Computed values

r2SCAN+rVV10 gives SrTiN2 [P4/nmm] a largest longitudinal-mode acousto-optic figure of merit of 4.35 10⁻¹⁵ s³/kg, a maximum Brillouin figure of merit n⁷p²/(ρv) of 465 10⁻⁹ m² s/kg, a pressure dependence of the mean index of refraction d⟨n⟩/dP of 3.47 10⁻³ per GPa and a maximum stress-optic coefficient of 33.8 per TPa.